Computed values

Within r2SCAN+rVV10, Ba2Ag3Sb5 (C2/c, #15) is found to have a DOS at E_F with SOC of 0.38 per eV per atom. Within r2SCAN, Sc3PtSi3 (Pnma, #62) is found to have a DOS at E_F with SOC of 0.54 per eV per atom and a cohesive energy per atom with spin-orbit coupling (SOC) of 5.50 eV/atom.